{"compound": "Au2UB2C", "space_group": "I4/mmm, tetragonal", "method": "r2SCAN meta-GGA", "cell volume V (12 atoms) [Å³]": 168.0}
{"compound": "CuNi2Co2", "space_group": "R-3m, rhombohedral", "method": "EAM (force field)", "unit cell volume (hexagonal axes) [Å³]": 167.4, "number of atoms in the cell": 15}